With r²SCAN, we obtain for MgCa2S3 (Immm, no. 71) a lowest ω_opt(Γ) (< 0 if imaginary) of 64.53 cm^-1.
Calculations on Hg3SeTe2 (I-4m2, no. 119) (under uniaxial strain of -2.25% in the [100] direction, other dimensions fixed) with Stillinger-Weber (force field) yield a lowest ω_opt(Γ) (< 0 if imaginary) of 44.69 cm^-1.
With r²SCAN, we obtain for Cs2PdTe2 (Immm) a lowest ω_opt(Γ) (< 0 if imaginary) of 36.51 cm^-1, an ε_∞ (isotropic average) of 6.480 and a long-wavelength refractive index n_∞ averaged over polarisation directions of 2.546.
Calculations on Y3ZnNiCuAl3 (P-6, no. 174) with PET-OMat-S (machine-learned potential) yield a lowest ω_opt(Γ) (< 0 if imaginary) of 110.3 cm^-1.
Calculations on CaAlF6 (Fm-3m, no. 225) (under uniaxial strain of +1.5% in the [111] direction, other dimensions fixed) with HSE06 yield a lowest ω_opt(Γ) (< 0 if imaginary) of 59.69 cm^-1.
With GGA-PBEsol, we obtain for La2Ag2O5 (C2/m, no. 12) (4 GPa) a lowest ω_opt(Γ) (< 0 if imaginary) of 68.06 cm^-1.
Calculations on SbInSe3 (P21/m) (on the lattice of SbInS3) with GGA-PBEsol yield a lowest ω_opt(Γ) (< 0 if imaginary) of 47.88 cm^-1.
With HISS, we obtain for Mn3Pb (Fm-3m) (remark: not the ground state) a lowest ω_opt(Γ) (< 0 if imaginary) of 84.77 cm^-1.
Calculations on Na2N2C2SO (Pm) with r2SCAN+D3(BJ) yield a lowest ω_opt(Γ) (< 0 if imaginary) of 51.98 cm^-1, an ε_∞ (isotropic average) of 2.476 and a long-wavelength refractive index n_∞ averaged over polarisation directions of 1.573.
With r²SCAN, we obtain for Cs2CuAuCl6 (I4/mmm, no. 139) a lowest ω_opt(Γ) (< 0 if imaginary) of 34.87 cm^-1.
With r²SCAN, we obtain for Hg3Zn2S5 (Imm2) a lowest ω_opt(Γ) (< 0 if imaginary) of 21.55 cm^-1, a mean κ_lat (T = 300 K) of 1.118 W/m-K and an isotopically pure lattice thermal conductivity κ_pure at room temperature, averaged over x, y and z of 1.131 W/m-K.
With GGA-PBEsol, we obtain for Cs3SbTe3 (R3m, no. 160) a lowest ω_opt(Γ) (< 0 if imaginary) of 30.24 cm^-1.